crystal	symmetry	method	E_hull [meV per atom]	cohesive energy [eV atom⁻¹]	crystal density [g/cm^3]
CaLa2Se4	Fd-3m	r²SCAN+rVV10	149	5.27	4.42